{"formula": "Mn3CoGa4", "sg": "#123", "xc": "DFT-PBEsol", "remark": "another spin order may be lower", "magnetic moment per formula unit [μB]": 7.10}